Computed values

1. tetragonal Sr-Ag-Au compound Sr5Ag2Au (I4/mcm, no. 140): DFT-r2SCAN interband part of Im ε(ω) at a photon energy of 3 eV 3.2, interband part of Im ε(ω) at a photon energy of 5 eV 3.2
2. hexagonal lanthanum palladium arsenide (La2PdAs2) (P63/mmc, no. 194), at 1.5 GPa: r²SCAN+SOC atomic volume 24.9 Å^3/atom
3. cubic Sc-Rh-Al compound Sc6Rh7Al16 (Fm-3m, no. 225): PBEsol with the coupling to phonons Sommerfeld coefficient 69.28 mJ/(mol K²)
4. Zr12ZnIn3 (P4/mmm): DFT-r2SCAN (remark: metallic, and in good metals electrons carry most of the heat) B/G ratio 1.88, longitudinal speed of sound 4.87 km/s, sound velocity vT (shear mode) 2.72 km/s, average acoustic velocity 3.02 km/s, Debye characteristic temperature 322 K, minimum phonon thermal conductivity 0.73 W/(m·K)
5. monoclinic FrPN2 (C2/c, no. 15): DFT-r2SCAN E_above_hull 0.0 meV per atom, ρ 5.63 g/cc, heat of formation with spin-orbit effects included -0.641 eV atom⁻¹
6. monolayer PtSe2 on Sb(0001): r²SCAN+rVV10 energy per unit area to separate the interface into unrelaxed slabs 0.282 J/m^2, out-of-plane spacing between the 2D layer and the electrode 3.23 Å, contact work function 4.15 eV, vacuum-level shift ΔE_vac upon sheet adsorption 0.385 eV
7. BiMg2O2(AsO4) (Cmcm): r²SCAN+SOC hole-band spin splitting 0.00 meV, valence-band spin-splitting strength αv 0.00 eV Å, SOC-induced conduction-band spin splitting 0.00 meV, conduction band spin splitting parameter αc 0.00 eV Å
8. Mg5Au3 (P63/mcm): DFT-r2SCAN E_form -0.54 eV atom⁻¹
9. orthorhombic Y-Pt-Ga compound YPtGa (Pnma, no. 62), (101) face, outermost layer YPt, subsurface Y: DFT-r2SCAN surface energy σ 1.23 J/m^2
10. LiAg2MnCl6 (P1): r²SCAN+U hole mass mh at 8 degrees from [1−10] 1.9 m_0, hole mass mh at 8 degrees from [110] 10 m_0, effective hole mass along a direction tilted 3° from the normal to the a–b plane 18 m_0
11. tetragonal Tl2WOF5 (I4mm, no. 107): r²SCAN+U+rVV10 magnitude of the W spin magnetic moment with spin-orbit coupling 0.36 μ_B, total spin moment M_spin with spin–orbit coupling (SOC) 0.98 μB per formula unit
12. monoclinic cesium samarium terbium telluride (Cs3SmTb2Te6) (C2/m, no. 12): DFT-HSE06 (remark: 4f levels left out) calculated band gap Eg 1.87 eV